Simulation summary

Crystal	Symmetry	Theory	ΔEf [eV atom⁻¹]
NaRh2Sn2	#127	DFT-r2SCAN	-0.44